Computed values

Crystal, Symmetry, experimental value, Method, Result
Sc2MgPt9, P4/mmm, -, r2SCAN meta-GGA, energy above hull 2 meV/atom; cohesive energy 6.03 eV/atom; states at Fermi level 0.78 per eV per atom; unenhanced Sommerfeld coefficient 22.2 mJ/(mol K²); density 16.65 g/cm³; formation energy with spin-orbit coupling -0.924 eV/atom
InLi₃Sb₂, Ibam, -, r2SCAN meta-GGA, energy above hull 55 meV/atom; cohesive energy 2.56 eV/atom; states at Fermi level 0.03 per eV per atom; unenhanced Sommerfeld coefficient 0.36 mJ/(mol K²); density 4.33 g/cm³; formation energy with spin-orbit coupling -0.524 eV/atom
Mn₅NiS₈, F4̄3m, -, r2SCAN meta-GGA, energy above hull 22 meV/atom; cohesive energy 4.05 eV/atom; states at Fermi level 0.30 per eV per atom; unenhanced Sommerfeld coefficient 9.9 mJ/(mol K²); density 3.94 g/cm³
PtSbSe, Pmn2₁, -, r2SCAN meta-GGA, energy above hull 42 meV/atom; cohesive energy 4.04 eV/atom; states at Fermi level 0.51 per eV per atom; unenhanced Sommerfeld coefficient 3.63 mJ/(mol K²); density 9.69 g/cm³; formation energy with spin-orbit coupling -0.428 eV/atom
PuCrTl₂S₄, P2/m, -, r2SCAN meta-GGA, energy above hull 82 meV/atom; cohesive energy 3.96 eV/atom; states at Fermi level 0.15 per eV per atom; unenhanced Sommerfeld coefficient 2.80 mJ/(mol K²); density 7.18 g/cm³; formation energy with spin-orbit coupling -1.081 eV/atom
Cd₃NaK₄F₁₂, Im3̄m, -, r2SCAN meta-GGA, energy above hull 20 meV/atom; cohesive energy 3.52 eV/atom; states at Fermi level 0.30 per eV per atom; unenhanced Sommerfeld coefficient 14.2 mJ/(mol K²); density 3.77 g/cm³
triiron aluminide (Fe3Al), I4/mmm, Fe3Al (Fm-3m): density 6.72 g/cm³, r2SCAN meta-GGA, energy above hull 30 meV/atom; cohesive energy 4.55 eV/atom; states at Fermi level 0.53 per eV per atom; unenhanced Sommerfeld coefficient 5.00 mJ/(mol K²); density 6.66 g/cm³
Sc3Ru3Ge2As, P-62m, -, r2SCAN meta-GGA, energy above hull 76 meV/atom; cohesive energy 5.50 eV/atom; states at Fermi level 0.42 per eV per atom; unenhanced Sommerfeld coefficient 8.91 mJ/(mol K²); density 7.50 g/cm³
Ru₃Zr₇, P6₃mc, -, r2SCAN meta-GGA, energy above hull 93 meV/atom; cohesive energy 6.21 eV/atom; states at Fermi level 0.97 per eV per atom; unenhanced Sommerfeld coefficient 22.8 mJ/(mol K²); density 7.58 g/cm³
AlZnHf₆, P4/mmm, -, r2SCAN meta-GGA, energy above hull 45 meV/atom; cohesive energy 5.57 eV/atom; states at Fermi level 0.86 per eV per atom; unenhanced Sommerfeld coefficient 16.24 mJ/(mol K²); density 12.12 g/cm³; formation energy with spin-orbit coupling -0.156 eV/atom
Lu2Co12P7, P-6, -, r2SCAN meta-GGA, energy above hull 1 meV/atom; cohesive energy 4.97 eV/atom; states at Fermi level 0.37 per eV per atom; unenhanced Sommerfeld coefficient 18.3 mJ/(mol K²); density 8.71 g/cm³
GaCoHo, Pnma, -, r2SCAN meta-GGA, energy above hull 19 meV/atom; states at Fermi level 0.61 per eV per atom; unenhanced Sommerfeld coefficient 4.29 mJ/(mol K²); density 9.18 g/cm³; net moment without 4f moments 0.00 μB per formula unit
Zn₃PtIr₂Y₃, P6̄2m, -, r2SCAN meta-GGA, energy above hull 13 meV/atom; cohesive energy 4.91 eV/atom; states at Fermi level 0.56 per eV per atom; unenhanced Sommerfeld coefficient 11.88 mJ/(mol K²); density 10.09 g/cm³; formation energy with spin-orbit coupling -0.811 eV/atom
SnInCa₂N, P4/mmm, -, r2SCAN meta-GGA, energy above hull 86 meV/atom; cohesive energy 3.59 eV/atom; states at Fermi level 0.30 per eV per atom; unenhanced Sommerfeld coefficient 3.55 mJ/(mol K²); density 5.00 g/cm³; formation energy with spin-orbit coupling -0.669 eV/atom
CoCrH, Pmma, -, r2SCAN meta-GGA, energy above hull 79 meV/atom; cohesive energy 3.44 eV/atom; states at Fermi level 0.30 per eV per atom; unenhanced Sommerfeld coefficient 2.16 mJ/(mol K²); density 7.47 g/cm³
Ni₂Nb, I4/mmm, -, r2SCAN meta-GGA, energy above hull 32 meV/atom; cohesive energy 5.48 eV/atom; states at Fermi level 0.46 per eV per atom; unenhanced Sommerfeld coefficient 3.27 mJ/(mol K²); density 8.96 g/cm³
NiZr₂Ge, P2₁/m, -, r2SCAN meta-GGA, energy above hull 44 meV/atom; cohesive energy 5.68 eV/atom; states at Fermi level 0.79 per eV per atom; unenhanced Sommerfeld coefficient 7.40 mJ/(mol K²); density 7.27 g/cm³
BaSbI, Cmcm, -, r2SCAN+rVV10, energy above hull 73 meV/atom; cohesive energy 3.62 eV/atom; states at Fermi level 0.13 per eV per atom; unenhanced Sommerfeld coefficient 0.90 mJ/(mol K²); density 5.25 g/cm³; formation energy with spin-orbit coupling -1.456 eV/atom
Cr₂ScYSi₂C, Cm, -, r2SCAN meta-GGA, energy above hull 38 meV/atom; cohesive energy 5.14 eV/atom; states at Fermi level 0.37 per eV per atom; unenhanced Sommerfeld coefficient 6.09 mJ/(mol K²); density 4.63 g/cm³
PtTa₂Te₆, C2/m, -, r2SCAN+rVV10, energy above hull 31 meV/atom; cohesive energy 4.60 eV/atom; states at Fermi level 0.49 per eV per atom; unenhanced Sommerfeld coefficient 10.44 mJ/(mol K²); density 8.92 g/cm³; formation energy with spin-orbit coupling -0.393 eV/atom
Bi₂IrSc₄, I4/mcm, -, r2SCAN meta-GGA, energy above hull 0.0 meV/atom; cohesive energy 4.84 eV/atom; states at Fermi level 0.33 per eV per atom; unenhanced Sommerfeld coefficient 5.39 mJ/(mol K²); density 7.65 g/cm³; formation energy with spin-orbit coupling -0.845 eV/atom
AlRh₄, I4/m, -, r2SCAN meta-GGA, energy above hull 58 meV/atom; cohesive energy 5.48 eV/atom; states at Fermi level 1.08 per eV per atom; unenhanced Sommerfeld coefficient 12.70 mJ/(mol K²); density 10.64 g/cm³
Rb2PaPuSe4, P2/m, -, r2SCAN+rVV10, energy above hull 8 meV/atom; cohesive energy 4.58 eV/atom; states at Fermi level 0.63 per eV per atom; unenhanced Sommerfeld coefficient 11.84 mJ/(mol K²); density 6.33 g/cm³; formation energy with spin-orbit coupling -1.677 eV/atom
La₅Ca₂Si₂, Cmce, -, r2SCAN meta-GGA, energy above hull 82 meV/atom; cohesive energy 4.02 eV/atom; states at Fermi level 0.82 per eV per atom; unenhanced Sommerfeld coefficient 17.28 mJ/(mol K²); density 4.30 g/cm³